Simulation summary

InAu5Cu4 (space group P4/mmm) | r²SCAN | permittivity at 633 nm (ε1) -13 | permittivity at 633 nm (ε2) 7.3
CaB2C6 (space group Fmm2) | r²SCAN (remark: signs depend on the cell's orientation) | Pockels coefficient (r33) 13.9 pm/V | Pockels coefficient (r51) -13.4 pm/V | Pockels coefficient (r13) -12.0 pm/V | Pockels coefficient (r23) 1.54 pm/V | Pockels coefficient (r42) 0.50 pm/V
bismuth tantalate (BiTaO4) (space group Pnc2) | r²SCAN | largest Pockels coefficient 11.7 pm/V | largest n3r 148 pm/V | largest n3r over the permittivity along the field 5.04 pm/V
Na4BaSb2 (space group R-3m) | GGA-PBEsol | computed smallest direct gap 0.846 eV
LiAc(CN2)2 (space group P21/m) | r²SCAN | nearest neighbours (C–N) 1.22 Å | nearest neighbours (Li–N) 2.07 Å | nearest neighbours (Ac–N) 2.67 Å
Sn3IrBa (space group I4mm) | r²SCAN (remark: metallic, and in good metals electrons carry most of the heat) | bulk over shear modulus 2.07 | longitudinal sound speed 3.76 km/s | transverse sound speed 2.04 km/s | mean sound speed 2.27 km/s | Debye temperature 226 K | minimum lattice thermal conductivity 0.49 W/(m K)
Ba5Sr2Ca12 (space group P-1) | r²SCAN | mean Bader charge (Ba) 0.54 e | mean Bader charge (Sr) 0.70 e | mean Bader charge (Ca) -0.34 e
Pb3Y5 (space group P63/mcm) | r²SCAN | field gradient Vzz (Pb) 24.5 ×10²¹ V/m² | field gradient's asymmetry (Pb) 0.01
SrGeIrO6 (space group P-31c), at 600 K | r²SCAN | lattice thermal conductivity within one 100 nm grain (a) 3.3 W/(m K) | lattice thermal conductivity within one 100 nm grain (b) 3.3 W/(m K) | lattice thermal conductivity within one 100 nm grain (c) 1.5 W/(m K)
RhSrAsF (space group P4/nmm) | r²SCAN | field gradient Vzz (As) -4.40 ×10²¹ V/m² | field gradient's asymmetry (As) 0.00 | quadrupole coupling size (As) 33.1 MHz | highest NQR line (As) 16.5 MHz | field gradient Vzz (F) 0.79 ×10²¹ V/m² | field gradient's asymmetry (F) 0.00
Al2MgTeSeS2 (space group R3m), magnesium-on-aluminum antisite defect | the study of a defect (r²SCAN+rVV10, along one configuration coordinate) | width of the defect's emission band at half its height, at 300 K 0.49 eV | defect's Huang-Rhys factor 25.8
Ga5AuCa2 (space group Cmcm) | r²SCAN | permittivity at 633 nm (ε1) -6.3 | permittivity at 633 nm (ε2) 27
Cs2HfI2Br4 (space group I4/mmm) | r²SCAN+rVV10 shifted to the HSE06 gap | refractive index at 589 nm (across c) 1.99 | refractive index at 589 nm (along c) 2.07
amorphous LaYO3 on monolayer WS2 | r²SCAN (remark: a learned potential made the glass; this method failed its lab check) | insulator density 5.471 g/cm³ | insulator's optical permittivity 3.926
Bi2Si2O7 (space group C2/m), holes | r²SCAN + SOC | Seebeck coefficient at 600 K (doping 1e+18 per cm³) 653 μV/K | Seebeck coefficient at 600 K (doping 1e+19 per cm³) 455 μV/K | Seebeck coefficient at 600 K (doping 1e+20 per cm³) 261 μV/K | Seebeck coefficient at 600 K (doping 1e+21 per cm³) 94 μV/K
phosphorus trioxide (P2O3) (space group P21/c) | r²SCAN+rVV10 | formation energy -1.65 eV per atom; vs experiment: P4O6 (P21/m): formation enthalpy = -1640.1 kJ/mol (298 K)
V2Sr3S8 (space group R-3m) | r²SCAN | computed band gap 1.22 eV
OsAc2TlO8 (space group P-1) | HSE | sizes of the largest moments within atomic spheres (Os) 0.39 μB
Ta2LiH6 (space group C2/m) | r²SCAN | states at the Fermi level 0.27 per eV per atom
Ga3RhLa (space group Cmcm) | r²SCAN | plasma frequency 3.43 eV | rms Fermi velocity 5.32 ×10⁵ m/s | resistivity times mean free path 24.3 ×10⁻¹⁶ Ω m² | lowest plasma frequency 2.90 eV | highest plasma frequency 3.73 eV | resistivity times mean free path along best axis 20.7 ×10⁻¹⁶ Ω m²
CN (space group Pnnm) | optB88-vdW | volume 6.4 Å³ per atom
TlKTe (space group Pnma) | r²SCAN+rVV10 | nearest neighbours (Tl–Te) 3.21 Å | nearest neighbours (K–Te) 3.42 Å
Sn3Si4Ge2C3 (space group Cm) | SevenNet-l3i5 (machine-learned potential) | volume 18.3 Å³ per atom
RhLi4SiO6 (space group C2) | r²SCAN | mean spins with what they induce (Rh) 1 μB